Calculations on Ca5Ag2Si2 (space group Cmce) with r2SCAN yield an energy above the convex hull of 72 meV per atom, a cohesive energy E_c of 3.22 eV per atom, a density of states at the Fermi level of 0.53 per eV per atom, an unenhanced Sommerfeld coefficient γ of 11.25 mJ/(mol K²) and a D_calc of 3.28 g/cc.
With r2SCAN, we obtain for Zr2TaAg (space group Pmmm) an energy above the convex hull of 94 meV per atom, a cohesive energy E_c of 5.53 eV per atom, a density of states at the Fermi level of 0.80 per eV per atom, an unenhanced Sommerfeld coefficient γ of 7.56 mJ/(mol K²), a D_calc of 9.59 g/cc and a formation energy per atom including spin-orbit coupling of 0.017 eV per atom.
Calculations on amorphous Sn66Zn27Hf7 oxide with r2SCAN+rVV10 (remark: a learned potential made the glass) yield a vibrational contribution to the entropy at 300 K of 2.45 k_B per atom and an E_ZPE of 66.5 meV per atom.
Calculations on BaCa₂Si₆ (space group R3̄, no. 148) with PBEsol yield a coefficient of linear expansion at 300 K averaged over the three principal axes of 10.61 ppm/K, a Grüneisen γ(300 K) of 1.119, a C_p at 300 K of 204.75 J/(mol K) and an entropy at 298.15 K of 257.04 J/(mol K).
With r2SCAN, we obtain for Sc₂MgAg (space group Fm3̄m, no. 225) an energy above the convex hull of 45 meV per atom, a cohesive energy E_c of 3.27 eV per atom, a density of states at the Fermi level of 0.82 per eV per atom, an unenhanced Sommerfeld coefficient γ of 7.76 mJ/(mol K²) and a D_calc of 4.33 g/cc.
With r2SCAN+U, we obtain for Mn7Sb(PO4)12 (space group P1) an energy above the convex hull of 66 meV per atom, a density of states at the Fermi level of 0.30 per eV per atom, an unenhanced Sommerfeld coefficient γ of 48.3 mJ/(mol K²) and a D_calc of 3.49 g/cc.
Measurements on GeS2 (Fdd2) find a standard entropy of 87.4 J/(mol K) (orthorhombic, 298 K). With r2SCAN+rVV10, we obtain for orthorhombic GeS₂ (space group Fdd2, no. 43) a vibrational contribution to the entropy at 50 K of 12.0 J/(mol K), a vibrational contribution to the entropy at 100 K of 31.2 J/(mol K), a vibrational contribution to the entropy at 200 K of 63.6 J/(mol K), a vibrational contribution to the entropy at 298 K of 88.2 J/(mol K), a vibrational contribution to the entropy at 600 K of 136.8 J/(mol K) and a vibrational contribution to the entropy at 1000 K of 174.3 J/(mol K).
Calculations on Li₂EuSiO₄ (space group P3₁21, no. 152) with r2SCAN yield a vibrational contribution to the entropy at 50 K of 8.8 J/(mol K), a vibrational contribution to the entropy at 100 K of 31.2 J/(mol K), a vibrational contribution to the entropy at 200 K of 84.8 J/(mol K), a vibrational contribution to the entropy at 298 K of 134.4 J/(mol K), a vibrational contribution to the entropy at 600 K of 248.0 J/(mol K) and a vibrational contribution to the entropy at 1000 K of 343.2 J/(mol K).
Calculations on WPt₉Ga₂ (space group P4/mmm, no. 123) with r2SCAN yield an energy above the convex hull of 22 meV per atom, a cohesive energy E_c of 5.80 eV per atom, a density of states at the Fermi level of 0.48 per eV per atom, an unenhanced Sommerfeld coefficient γ of 13.6 mJ/(mol K²), a D_calc of 19.04 g/cc and a formation energy per atom including spin-orbit coupling of -0.372 eV per atom.
With r2SCAN+rVV10, we obtain for LaIrSb2 (space group Cmmm) an energy above the convex hull of 99 meV per atom, a cohesive energy E_c of 5.20 eV per atom, a density of states at the Fermi level of 0.12 per eV per atom, an unenhanced Sommerfeld coefficient γ of 1.08 mJ/(mol K²), a D_calc of 9.46 g/cc and a formation energy per atom including spin-orbit coupling of -0.826 eV per atom.
Calculations on BaPd₄Si₄ (space group I4/m, no. 87) with r2SCAN yield an energy above the convex hull of 0.0 meV per atom, a cohesive energy E_c of 4.78 eV per atom, a density of states at the Fermi level of 0.17 per eV per atom, an unenhanced Sommerfeld coefficient γ of 3.51 mJ/(mol K²) and a D_calc of 6.81 g/cc.
Calculations on Sr₂AuBi (space group Fm3̄m, no. 225) with r2SCAN yield a frequency of the lowest Γ-point optical mode (negative values denote imaginary frequencies) of 37.85 cm-1, a coefficient of linear expansion at 300 K averaged over the three principal axes of 22.77 ppm/K, a Grüneisen γ(300 K) of 2.048, a C_p at 300 K of 102.64 J/(mol K) and an entropy at 298.15 K of 215.28 J/(mol K).
With r2SCAN, we obtain for Hf₅RhSb₂ (space group I4/mcm, no. 140) an energy above the convex hull of 58 meV per atom, a cohesive energy E_c of 5.90 eV per atom, a density of states at the Fermi level of 0.92 per eV per atom, an unenhanced Sommerfeld coefficient γ of 17.44 mJ/(mol K²), a D_calc of 12.37 g/cc and a formation energy per atom including spin-orbit coupling of -0.612 eV per atom.
Calculations on BiCu₂O₄ (space group I4₁/a, no. 88) with r2SCAN yield a vibrational contribution to the entropy at 50 K of 14.0 J/(mol K), a vibrational contribution to the entropy at 100 K of 44.8 J/(mol K), a vibrational contribution to the entropy at 200 K of 107.1 J/(mol K), a vibrational contribution to the entropy at 298 K of 158.2 J/(mol K), a vibrational contribution to the entropy at 600 K of 266.7 J/(mol K) and a vibrational contribution to the entropy at 1000 K of 352.8 J/(mol K).
With r2SCAN, we obtain for CsNa₄Cu₃F₁₂ (space group Im3̄, no. 204) an energy above the convex hull of 48 meV per atom, a cohesive energy E_c of 3.75 eV per atom, a density of states at the Fermi level of 0.76 per eV per atom, an unenhanced Sommerfeld coefficient γ of 36.0 mJ/(mol K²) and a D_calc of 3.95 g/cc.
With r2SCAN+rVV10, we obtain for BaCa₂Bi₂ (space group P3̄m1, no. 164) a C_v(50 K) of 67.0 J/(mol K), a C_v(100 K) of 101.0 J/(mol K), a C_v(200 K) of 117.5 J/(mol K), a C_v(298 K) of 121.5 J/(mol K), a C_v(600 K) of 124.0 J/(mol K) and a C_v(1000 K) of 124.5 J/(mol K).
Calculations on Zn₂GeSiP₄ (space group I4̄, no. 82) with r2SCAN, harmonic, at constant volume yield a harmonic heat capacity C_V at 298 K (r2SCAN) of 170.4 J/(mol K).
Calculations on Hf₆VSb₂ (space group P6̄2m, no. 189) (at a pressure of 3 GPa) with PBEsol+DMFT yield a Sommerfeld coefficient γ of 17.748 mJ/(mol K²).
With PBEsol+DMFT, we obtain for Fe₃NiS₆ (space group R3̄, no. 148) a Sommerfeld coefficient γ of 51.22 mJ/(mol K²).
With PBEsol+DMFT, we obtain for Nb₂V₃Mo₂ (space group R3̄m, no. 166) a Sommerfeld coefficient γ of 27.153 mJ/(mol K²).
Calculations on TiAuIn (space group P63/mmc) with r2SCAN yield an energy above the convex hull of 83 meV per atom, a cohesive energy E_c of 3.81 eV per atom, a density of states at the Fermi level of 0.43 per eV per atom, an unenhanced Sommerfeld coefficient γ of 3.06 mJ/(mol K²), a D_calc of 10.76 g/cc and a formation energy per atom including spin-orbit coupling of -0.330 eV per atom.
With r2SCAN, we obtain for ZrMn₂P₂ (space group I4/mmm, no. 139) an energy above the convex hull of 171 meV per atom, a cohesive energy E_c of 4.57 eV per atom, a density of states at the Fermi level of 0.42 per eV per atom, an unenhanced Sommerfeld coefficient γ of 5.00 mJ/(mol K²) and a D_calc of 6.41 g/cc.
With PBEsol+DMFT, we obtain for Rh3In (space group P63/mmc) a Sommerfeld coefficient γ of 8.508 mJ/(mol K²).
With PBEsol+DMFT, we obtain for Zr2TiN (space group Immm) a Sommerfeld coefficient γ of 7.972 mJ/(mol K²).
With PBEsol+DMFT, we obtain for Sc₃Pd₂Cu (space group P4/mmm, no. 123) a Sommerfeld coefficient γ of 8.610 mJ/(mol K²).
Calculations on CaCoH₄ (space group Cmcm, no. 63) with r2SCAN yield an energy above the convex hull of 44 meV per atom, a cohesive energy E_c of 3.12 eV per atom, a density of states at the Fermi level of 0.10 per eV per atom, an unenhanced Sommerfeld coefficient γ of 1.44 mJ/(mol K²) and a D_calc of 3.39 g/cc.
With r2SCAN, we obtain for LaMg₄In₂ (space group P4₂/mnm, no. 136) an energy above the convex hull of 21 meV per atom, a cohesive energy E_c of 2.53 eV per atom, a density of states at the Fermi level of 0.56 per eV per atom, an unenhanced Sommerfeld coefficient γ of 9.24 mJ/(mol K²) and a D_calc of 4.35 g/cc.
Calculations on Hf₄PTe₅ (space group C2/m, no. 12) with r2SCAN+rVV10 yield an energy above the convex hull of 28 meV per atom, a cohesive energy E_c of 5.32 eV per atom, a density of states at the Fermi level of 0.27 per eV per atom, an unenhanced Sommerfeld coefficient γ of 6.3 mJ/(mol K²), a D_calc of 8.87 g/cc and a formation energy per atom including spin-orbit coupling of -1.035 eV per atom.
Calculations on Bi₂PuO₆ (space group Immm, no. 71) with r2SCAN yield an energy above the convex hull of 63 meV per atom, a cohesive energy E_c of 4.64 eV per atom, a density of states at the Fermi level of 0.22 per eV per atom, an unenhanced Sommerfeld coefficient γ of 4.77 mJ/(mol K²), a D_calc of 10.47 g/cc and a formation energy per atom including spin-orbit coupling of -1.789 eV per atom.
Calculations on Mg6Ni5 (space group Immm) with r2SCAN yield an energy above the convex hull of 89 meV per atom, a cohesive energy E_c of 3.10 eV per atom, a density of states at the Fermi level of 0.36 per eV per atom, an unenhanced Sommerfeld coefficient γ of 9.2 mJ/(mol K²) and a D_calc of 4.44 g/cc.
Calculations on MnNb2Se4 (space group C2/m) with r2SCAN yield an energy above the convex hull of 21 meV per atom, a cohesive energy E_c of 4.74 eV per atom, a density of states at the Fermi level of 0.25 per eV per atom, an unenhanced Sommerfeld coefficient γ of 4.13 mJ/(mol K²) and a D_calc of 6.46 g/cc.
With r2SCAN, we obtain for Mg2ZrPt5 (space group I4/mmm) an energy above the convex hull of 48 meV per atom, a cohesive energy E_c of 5.66 eV per atom, a density of states at the Fermi level of 0.33 per eV per atom, an unenhanced Sommerfeld coefficient γ of 6.24 mJ/(mol K²), a D_calc of 14.58 g/cc and a formation energy per atom including spin-orbit coupling of -0.933 eV per atom.